Simulation summary

At the derived from harmonic phonons (r2SCAN, with PBEsol+U's Born charges) level, goethite (iron oxyhydroxide) [Pnma, #62] shows a harmonic vibrational heat capacity per unit volume at 298 K calculated with r2SCAN of 3.03 MJ/(m³·K). At the derived from harmonic phonons (r2SCAN, with PBEsol's Born charges) level, GdCN2F [Cmcm, #63] shows a harmonic vibrational heat capacity per unit volume at 298 K calculated with r2SCAN of 2.44 MJ/(m³·K). At the DFT (r2SCAN) level, lutetium hydroxide [P63/m, #176] shows a harmonic vibrational heat capacity per unit volume at 298 K calculated with r2SCAN of 3.09 MJ/(m³·K).